First-principles data

We ran DFT (r2SCAN) on LaTaON2 (Fmmm) and found that its electron effective mass for density of states calculations is 0.83 mₑ, its effective density of states in the conduction band at 300 K is 1.9e+19 cm^-3, its ΔE to next CB is 0.16 eV, its effective mass (holes) is 1.1 mₑ, its hole density-of-states effective mass is 2.0 mₑ and its 300 K effective density of valence-band states NV is 7.3e+19 cm^-3. We ran r²SCAN+rVV10 on Fr2LaInBr6 (Fm-3m) and found that its electron effective mass for density of states calculations is 24 mₑ, its effective density of states in the conduction band at 300 K is 3e+21 cm^-3, its ΔE to next CB is 0.01 eV, its effective mass (holes) is 0.54 mₑ, its hole density-of-states effective mass is 1.3 mₑ and its 300 K effective density of valence-band states NV is 3.6e+19 cm^-3. We ran DFT (r2SCAN) on La6O8Se (R-3, rhombohedral) and found that its electron effective mass for density of states calculations is 1.9 mₑ, its effective density of states in the conduction band at 300 K is 6.8e+19 cm^-3, its ΔE to next CB is 0.06 eV, its effective mass (holes) is 3.3 mₑ, its hole density-of-states effective mass is 7.7 mₑ and its 300 K effective density of valence-band states NV is 5.3e+20 cm^-3. We ran r²SCAN+rVV10 on Re2PCl13 (P21/m) and found that its electron effective mass for density of states calculations is 10 mₑ, its effective density of states in the conduction band at 300 K is 8.1e+20 cm^-3, its energy distance to the next-lowest conduction band with the same spin orientation is 0.01 eV, its effective mass (holes) is 13 mₑ, its hole density-of-states effective mass is 8.5 mₑ and its 300 K effective density of valence-band states NV is 6.3e+20 cm^-3. When NaLiPd2F6 (R3, rhombohedral) is calculated with DFT (r2SCAN), the electron effective mass for density of states calculations is 7.5 mₑ, the effective density of states in the conduction band at 300 K is 5.1e+20 cm^-3, the energy distance to the next-lowest conduction band with the same spin orientation is 0.10 eV, the energy separation to the opposite-spin conduction band minimum is 0.09 eV, the effective mass (holes) is 15 mₑ and the hole density-of-states effective mass is 16 mₑ. When SrLuCuSeS2 (Cmcm, orthorhombic) is calculated with DFT (r2SCAN), the electron effective mass for density of states calculations is 0.75 mₑ, the effective density of states in the conduction band at 300 K is 1.6e+19 cm^-3, the ΔE to next CB is 0.44 eV, the effective mass (holes) is 0.92 mₑ, the hole density-of-states effective mass is 1.3 mₑ and the 300 K effective density of valence-band states NV is 3.7e+19 cm^-3. When Sc6IrO12 (R-3) is calculated with DFT (r2SCAN), the electron effective mass for density of states calculations is 17 mₑ, the effective density of states in the conduction band at 300 K is 1.8e+21 cm^-3, the energy distance to the next-lowest conduction band with the same spin orientation is 0.01 eV, the effective mass (holes) is 4.1 mₑ, the hole density-of-states effective mass is 4.0 mₑ and the 300 K effective density of valence-band states NV is 2e+20 cm^-3. We ran DFT (r2SCAN) on CaYCuS3 (Pnma, orthorhombic) and found that its electron effective mass for density of states calculations is 0.84 mₑ, its effective density of states in the conduction band at 300 K is 1.9e+19 cm^-3, its ΔE to next CB is 0.22 eV, its effective mass (holes) is 1.3 mₑ, its hole density-of-states effective mass is 1.8 mₑ and its 300 K effective density of valence-band states NV is 5.9e+19 cm^-3. When Fe(H2PO4)3 (R-3c, rhombohedral) is calculated with r²SCAN+U, the electron effective mass for density of states calculations is 41 mₑ, the effective density of states in the conduction band at 300 K is 6.5e+21 cm^-3, the energy distance to the next-lowest conduction band with the same spin orientation is 0.00 eV, the effective mass (holes) is 2.7 mₑ, the hole density-of-states effective mass is 8.1 mₑ and the 300 K effective density of valence-band states NV is 5.8e+20 cm^-3. We ran r²SCAN+rVV10 on Cs3Li2PuBr9 (P-3m1) and found that its electron effective mass for density of states calculations is 8.7 mₑ, its effective density of states in the conduction band at 300 K is 6.5e+20 cm^-3, its energy distance to the next-lowest conduction band with the same spin orientation is 0.16 eV, its effective mass (holes) is 2.3 mₑ, its hole density-of-states effective mass is 5.3 mₑ and its 300 K effective density of valence-band states NV is 3e+20 cm^-3. When C6H12N2O4Pd (P-1, triclinic) is calculated with r²SCAN+rVV10, the electron effective mass for density of states calculations is 9.8 mₑ, the effective density of states in the conduction band at 300 K is 7.7e+20 cm^-3, the ΔE to next CB is 0.01 eV, the effective mass (holes) is 46 mₑ, the hole density-of-states effective mass is 19 mₑ and the 300 K effective density of valence-band states NV is 2.1e+21 cm^-3. When CuWO3F2 (P21/m, monoclinic) is calculated with DFT (r2SCAN), the electron effective mass for density of states calculations is 17 mₑ, the effective density of states in the conduction band at 300 K is 1.7e+21 cm^-3, the energy distance to the next-lowest conduction band with the same spin orientation is 0.00 eV, the effective mass (holes) is 13 mₑ, the hole density-of-states effective mass is 10 mₑ and the 300 K effective density of valence-band states NV is 8.4e+20 cm^-3. We ran r²SCAN+rVV10 on La6Al2SiSe14 (P3, trigonal) and found that its electron effective mass for density of states calculations is 1.3 mₑ, its effective density of states in the conduction band at 300 K is 3.6e+19 cm^-3, its ΔE to next CB is 0.33 eV, its effective mass (holes) is 0.75 mₑ, its hole density-of-states effective mass is 0.87 mₑ and its 300 K effective density of valence-band states NV is 2e+19 cm^-3. We ran r²SCAN+rVV10 on C32H22As2N4O2 (P-1, triclinic) and found that its electron effective mass for density of states calculations is 11 mₑ, its effective density of states in the conduction band at 300 K is 8.7e+20 cm^-3, its ΔE to next CB is 0.12 eV, its effective mass (holes) is 18 mₑ, its hole density-of-states effective mass is 11 mₑ and its 300 K effective density of valence-band states NV is 9.7e+20 cm^-3. When PdPtS2 (Pmna, orthorhombic) is calculated with DFT (r2SCAN), the electron effective mass for density of states calculations is 0.90 mₑ, the effective density of states in the conduction band at 300 K is 2.1e+19 cm^-3, the ΔE to next CB is 1.74 eV, the effective mass (holes) is 0.99 mₑ, the hole density-of-states effective mass is 1.4 mₑ and the 300 K effective density of valence-band states NV is 4.1e+19 cm^-3. When tychite (Na6Mg2(CO3)4(SO4)) is calculated with DFT (r2SCAN), the electron effective mass for density of states calculations is 0.66 mₑ, the effective density of states in the conduction band at 300 K is 1.4e+19 cm^-3, the ΔE to next CB is 0.66 eV, the effective mass (holes) is 16 mₑ, the hole density-of-states effective mass is 19 mₑ and the 300 K effective density of valence-band states NV is 2e+21 cm^-3. When K5AlGe8 (R-3m, rhombohedral) is calculated with DFT (r2SCAN), the electron effective mass for density of states calculations is 1.0 mₑ, the effective density of states in the conduction band at 300 K is 2.5e+19 cm^-3, the ΔE to next CB is 0.17 eV, the effective mass (holes) is 0.85 mₑ, the hole density-of-states effective mass is 1.8 mₑ and the 300 K effective density of valence-band states NV is 5.8e+19 cm^-3. We ran DFT (r2SCAN) on Ba2HfZrO6 (Fm-3m, cubic) and found that its electron effective mass for density of states calculations is 1.5 mₑ, its effective density of states in the conduction band at 300 K is 4.5e+19 cm^-3, its ΔE to next CB is 0.00 eV, its effective mass (holes) is 2.1 mₑ, its hole density-of-states effective mass is 6.9 mₑ and its 300 K effective density of valence-band states NV is 4.5e+20 cm^-3. When ZnC2O4N4H6 (Pc, monoclinic) is calculated with r²SCAN+rVV10, the electron effective mass for density of states calculations is 2.5 mₑ, the effective density of states in the conduction band at 300 K is 9.7e+19 cm^-3, the ΔE to next CB is 0.00 eV, the effective mass (holes) is 2.4 mₑ, the hole density-of-states effective mass is 3.6 mₑ and the 300 K effective density of valence-band states NV is 1.7e+20 cm^-3. When CaHCl2 (C2/m, monoclinic) is calculated with r²SCAN+rVV10, the electron effective mass for density of states calculations is 2.3 mₑ, the effective density of states in the conduction band at 300 K is 8.8e+19 cm^-3, the ΔE to next CB is 0.13 eV, the effective mass (holes) is 3.4 mₑ, the hole density-of-states effective mass is 5.9 mₑ and the 300 K effective density of valence-band states NV is 3.6e+20 cm^-3. When rosenhahnite (Ca3Si3O8(OH)2) is calculated with DFT (r2SCAN), the electron effective mass for density of states calculations is 0.49 mₑ, the effective density of states in the conduction band at 300 K is 8.5e+18 cm^-3, the ΔE to next CB is 1.28 eV, the effective mass (holes) is 6.7 mₑ, the hole density-of-states effective mass is 6.6 mₑ and the 300 K effective density of valence-band states NV is 4.2e+20 cm^-3. We ran r²SCAN+rVV10 on NaGeBr3 (R3c) and found that its electron effective mass for density of states calculations is 1.5 mₑ, its effective density of states in the conduction band at 300 K is 4.6e+19 cm^-3, its ΔE to next CB is 0.00 eV, its effective mass (holes) is 0.42 mₑ, its hole density-of-states effective mass is 0.40 mₑ and its 300 K effective density of valence-band states NV is 6.4e+18 cm^-3. When LiOsF6 (R-3) is calculated with DFT (r2SCAN), the electron effective mass for density of states calculations is 15 mₑ, the effective density of states in the conduction band at 300 K is 1.4e+21 cm^-3, the energy distance to the next-lowest conduction band with the same spin orientation is 0.00 eV, the effective mass (holes) is 9.4 mₑ, the hole density-of-states effective mass is 9.4 mₑ and the 300 K effective density of valence-band states NV is 7.3e+20 cm^-3. We ran DFT (r2SCAN) on BaY2MgO5 (Immm, orthorhombic) and found that its electron effective mass for density of states calculations is 0.77 mₑ, its effective density of states in the conduction band at 300 K is 1.7e+19 cm^-3, its ΔE to next CB is 2.23 eV, its effective mass (holes) is 2.2 mₑ, its hole density-of-states effective mass is 7.6 mₑ and its 300 K effective density of valence-band states NV is 5.2e+20 cm^-3.